Computed values

r2SCAN gives NaBaPdH3 in P63/mmc a shear modulus of 13.5 GPa, a Young's modulus of 36.3 GPa, a Poisson ratio (ν) of 0.34, a crystal density of 4.64 g cm⁻³, a bulk modulus under hydrostatic loading of 38.3 GPa and an A^U of 5.9. r2SCAN predicts that RuNb5 in P4/mmm, No. 123 has a shear modulus of 53.6 GPa, a Young's modulus of 148 GPa, a Poisson ratio (ν) of 0.38, a crystal density of 9.10 g cm⁻³, a bulk modulus under hydrostatic loading of 200 GPa and an A^U of 0.38. r2SCAN gives Y5CoRh4 in P4/mmm a shear modulus of 41.2 GPa, a Young's modulus of 109 GPa, a Poisson ratio (ν) of 0.33, a crystal density of 7.64 g cm⁻³, a bulk modulus under hydrostatic loading of 106 GPa and an A^U of 0.03. r2SCAN gives Ti2Ge in Pnma, No. 62 a shear modulus of 72.2 GPa, a Young's modulus of 183 GPa, a Poisson ratio (ν) of 0.27, a crystal density of 5.86 g cm⁻³, a bulk modulus under hydrostatic loading of 128 GPa and an A^U of 0.45.